La3HfBi5(11-20) surface [P6_3/mcm], La-terminated, with Bi, 2 La, 2 Bi and Hf2Bi4 beneath / r²SCAN+rVV10 / work function φ: 2.71 eV
In4AlAsSb4 [Imm2], (100) surface, 9.0 Å film / vdW-DF2 / computed smallest direct gap: 0.508 eV
Ta6Ga2Ge9As(100) surface [C2] / DFT (LDA) / surface energy γ: 2.06 J m-2
rock-salt ScBi [Fm-3m], (100) surface / DFT (r2SCAN) / E_ads(H) from r2SCAN: 0.70 eV / E_ads(S) from r2SCAN: -0.95 eV / difference in adsorption energies (H minus S) at the r²SCAN level: 1.65 eV
BaAg2GeS4 [I-42m], positive charge carriers (holes) / HSE06 + spin-orbit coupling / maximum PF/τ at 300 K with a Seebeck coefficient of at least 100 μV/K in magnitude: 3.1 ×10¹⁰ W/(m K² s) / maximum PF/τ at 600 K with a Seebeck coefficient of at least 100 μV/K in magnitude: 8.6 ×10¹⁰ W/(m K² s) / maximum PF/τ at 900 K with a Seebeck coefficient of at least 100 μV/K in magnitude: 23 ×10¹⁰ W/(m K² s)
SrZrTeO6 [P312] / DFT (r2SCAN) / ε_inf: 3.41 / ionic contribution to the dielectric constant: 7.80 / refractive index n: 1.85 / birefringence: 0.233 / sub-bandgap reflectance: 0.089 / αe: 14.2 Å³ per formula unit
Ba5Nb4O15(0001) (P-3m1)/MgAl2O4(111) (Fd-3m) interface / r²SCAN+rVV10 with HSE06 band edges / valence band step from the substrate to the film: -1.30 eV / conduction band step from the substrate to the film: -4.47 eV
CuScAs2O7 [C2] / DFT (r2SCAN) / effective mass of holes in a direction inclined at 22° to [101]: 3.2 m₀ / hole effective mass along [010]: 4.9 m₀
FePdSb4 [P2_1/c], double counting: fixed, bands: r2scan, kelvin: 600 / r²SCAN+DMFT at 600 K with a fixed double counting / magnetic-ion character at the poorer band edge in DMFT, set to 0 if gapless or if a wide band determines the gap: 0.00 %
Cr3Ga4 [C2/m] / DFT (r2SCAN) / formation energy: -0.07 eV atom⁻¹
In3GaBi [P21/m] / r²SCAN+rVV10 / mean atomic volume: 26.6 Å^3/atom
Ta11Mo [Cmmm] / MACE-MPA-0 (machine-learned potential) / Hill shear modulus: 41.93 GPa / Hill Young's modulus EH: 118.1 GPa / ν (Hill average): 0.408 / polycrystalline P-wave velocity: 4.102 km/s / S-wave velocity of the polycrystalline material: 1.617 km/s / Debye temperature (elastic): 208.2 K
InAl5P2As4 [P3m1], (0001) in-plane biaxial strain of -1.5%, no out-of-plane cell relaxation / HLE17 (remark: doubtful) / average electron effective mass: 0.39 m₀
Pnma SrZrO3(101) on Fd-3m Si(100) / r²SCAN+rVV10 with HSE06 band edges / valence band step from the substrate to the film: -3.43 eV / conduction band step from the substrate to the film: 0.76 eV
ZnRhF5 [C2/c], Dy on Zn's site / r²SCAN with HSE06 band edges (remark: further charges may be stable) / full width at half maximum of the emission band at 300 K for hole capture at charge 0: 0.55 eV
TaSeS [R3m] / r²SCAN+rVV10 / electric field gradient Vzz at Ta: -15.7 ×10²¹ V/m² / ηQ(Ta): 0.00 / Ta NQCC (absolute value): 1205 MHz / frequency of the uppermost Ta NQR line: 258 MHz / electric field gradient Vzz at Se: -7.64 ×10²¹ V/m² / ηQ(Se): 0.00
BaCu2Se2 [Fddd] / DFT (r2SCAN) / K/μ: 3.21 / speed of longitudinal sound waves: 3.73 km/s / sound velocity vT (shear mode): 1.75 km/s / Debye velocity: 1.97 km/s / θD: 207 K / minimal lattice thermal conductivity (k_min): 0.50 W/mK
PbV6O11 [Cc] / r²SCAN+U / electron density-of-states effective mass: 6.8 m₀ / 300 K effective density of conduction-band states NC: 4.4e+20 per cm³ / energy separation to the next conduction band of the same spin: 0.00 eV / energy separation to the opposite-spin conduction band minimum: 0.73 eV / valence-band hole effective mass: 9.1 m₀ / m*_DOS,h: 8.8 m₀
BaAu2Zn2 [P4/nmm] / DFT (r2SCAN) / G: 15.6 GPa / Young's modulus E: 43.5 GPa / Poisson ratio (ν): 0.39 / ρ: 9.69 g/cc / hydrostatic bulk modulus: 65.2 GPa / universal elastic anisotropy index: 2.1
LaTaN2O [Ima2] / WC (remark: doubtful: it includes the strain energy of another functional's geometry) / formation energy: -2.28 eV atom⁻¹
AgZn2AlSe4 [I-42m] / hybrid DFT (HSE06) / computed band gap Eg: 2.22 eV
Na2LiAlF6 [P21/c], holes / r²SCAN + spin-orbit coupling (remark: The holes are so heavy that they may hop rather than move in bands, which the calculation assumes) / absolute Seebeck coefficient S(T = 600 K) at doping level N = 1e+18 cm⁻³: 912 μV/K / absolute Seebeck coefficient S(T = 600 K) at doping level N = 1e+19 cm⁻³: 714 μV/K / absolute Seebeck coefficient S(T = 600 K) at doping level N = 1e+20 cm⁻³: 516 μV/K / absolute Seebeck coefficient S(T = 600 K) at doping level N = 1e+21 cm⁻³: 317 μV/K
SrLa5Se6 [C2/m] / r²SCAN+rVV10 / La–Se nearest-neighbor distance: 3.04 Å / Sr–Se nearest-neighbor distance: 3.04 Å
La2Zn3Al5 [P-4m2] / DFT (r2SCAN) / 450 nm reflectance: 58 % / 550 nm reflectance: 63 % / 633 nm reflectance: 63 % / 650 nm reflectance: 63 %